Formula  Symmetry  Functional  Result
Ta2CaO6  P-31m  r²SCAN  cell volume (Z = 1) 119.5 Å³
NaHF5B  P-1  r²SCAN  volume of the unit cell (16 atoms) 203.0 Å³
LiYS2  P4/mmm  vdW-DF3-opt1  conventional cell volume 79.13 Å³; number of formula units Z 1
Sn2Ni3CoY4  Cm  r²SCAN  cell volume V (Z = 2) 402.9 Å³
AlSb  I-4m2  LDA  conventional cell volume (Z = 2) 89.60 Å³
NbVCo  Imma  r²SCAN  volume of the unit cell (12 atoms) 165.2 Å³
BiRbCs2F6  Fm-3m  r²SCAN  unit cell volume 944.1 Å³; number of atoms in the cell 40
Al7Pd4Sr3  C2/m  r²SCAN  unit cell volume 593.6 Å³; number of formula units Z 2
TiSi4C5  R3m  PET-OMat-S+D3(BJ) (machine-learned potential)  cell volume V (hexagonal axes, 30 atoms) 324.0 Å³; volume per atom 10.80 Å³
Hf2TiMoN2  Amm2  GGA-PBEsol  unit cell volume (Z = 2) 161.6 Å³
BaCs4Br6  R-3c  PET-MAD-S 1.6 (machine-learned potential)  unit-cell volume (hexagonal axes, 66 atoms) 3019 Å³
orthorhombic NiGe  Pnma  PET-OMat-S (machine-learned potential)  cell volume 109.1 Å³; number of formula units Z 4
Ni9PtFeMn  Amm2  GGA-PBEsol  unit-cell volume 265.3 Å³; number of formula units Z 2
Ga8Ge  Fmmm  r2SCAN+rVV10  volume of the conventional unit cell 643.7 Å³; number of atoms in the cell 36
Al2Cd2ZnTe6  P1  r²SCAN  unit cell volume (11 atoms) 364.2 Å³
AlRu2LaO6  Pmn21  GGA-PBEsol  cell volume (Z = 2) 215.5 Å³